r2SCAN gives ScCuLi2O4 [I-4m2] an antiferromagnetic-to-paramagnetic transition temperature of 355 K, a T_MFA of 713 K, a Curie–Weiss θ of -567 K, a magnon bandwidth of 431 meV and a speed of the fastest magnons of 180 km/s.